DFT results

PBEsol gives ScAl2B6 (P6/mmm) a heat of formation of -0.35 eV/atom.

PBEsol gives B3N2Sb (I-4m2) a heat of formation of -0.04 eV/atom.

r2SCAN predicts that Li2O2Zn (P-3m1) has a heat of formation of -1.81 eV/atom.

PBEsol predicts that Ge4MoTi (P4/mmm) has a heat of formation of -0.32 eV/atom.

r2SCAN predicts that CsMoN4Nb (P31c) has a heat of formation of -0.73 eV/atom.

r2SCAN predicts that C15 CaPd2 (Fd-3m) has a heat of formation of -0.72 eV/atom.

r2SCAN+rVV10 gives LiSe2Sn (P-3m1) a heat of formation of -0.76 eV/atom.

PBEsol predicts that C40 VSi2 (P6422) has a heat of formation of -0.58 eV/atom. In the lab, it shows a formation enthalpy of -30 kcal/mol, or -0.434 eV/atom (298 K).

r2SCAN+rVV10 gives F6GaGd (R-3) a heat of formation of -3.63 eV/atom.

r2SCAN+rVV10 gives Li2Si6O13 (Ccc2) a heat of formation of -2.96 eV/atom.

PBE gives CaMg2NiO4 (P4/mmm) a heat of formation of -2.12 eV/atom.

r2SCAN+rVV10 gives PdSb2F12 (R-3) a heat of formation of -2.29 eV/atom.